Task: estimate the GGA-PBE result for AlNi3 in P-3m1, #164.
Answer: unit cell volume 46.56 Å³ and number of formula units Z 1